Simulation summary

Formula, Space group, Theory, Result
TiNiSi4, "F222, #22", HSE06, unit-cell volume (24 atoms) 314.6 Å³
chalcopyrite CuBSe2, I-42d, HSE06, unit-cell volume 271.3 Å³; number of atoms in the cell 16; volume per atom 16.96 Å³
Y3PtTe, "P2_1/m, #11", r²SCAN+rVV10, unit-cell volume (Z = 2) 273.6 Å³
Cu3S2Se, "P-6m2, #187", SevenNet-l3i5 (machine-learned potential), unit-cell volume (Z = 2) 217.0 Å³
NbRe3S4Se4, "P3m1, #156", PBE+D3(BJ), unit-cell volume 217.7 Å³; number of atoms in the cell 12; volume per atom 18.14 Å³
K2PdF3Cl, Amm2, r2SCAN, unit-cell volume 276.4 Å³; number of formula units Z 2
ZrTi5Mn4, "P4/mmm, #123", r2SCAN, unit-cell volume 149.5 Å³; number of formula units Z 1; volume per atom 14.95 Å³
LaAlSi2, "P-3m1, #164", PBE, unit-cell volume (Z = 2) 174.1 Å³